First-principles data

Compound  Space group  Method  Remark  Result
Ba2GeAs2  P21/c  r2SCAN+rVV10 shifted to the HSE06 gap  -  calculated excess of the optical onset over the energy gap 0.29 eV; direct optical absorption onset E_onset at 10 μm⁻¹ 1.60 eV; α_dir(589 nm) 20 per μm; ideal solar cell efficiency for a 0.5 μm thick absorber with direct absorption only 22.9 %
Sc/ZnO(000-1) interface  -  r2SCAN with HSE06 band edges  this method failed its lab check  electron injection barrier -0.34 eV; hole injection barrier 2.84 eV
Sr2YPdO6  Fm-3m  hybrid DFT (HSE06)  -  size of the largest magnetic moment inside any palladium atomic sphere 0.32 μB; size of the largest magnetic moment inside any oxygen atomic sphere 0.10 μB
BeCN2(310) surface  I-42d  r2SCAN+rVV10  -  E_surf 0.7 J/m²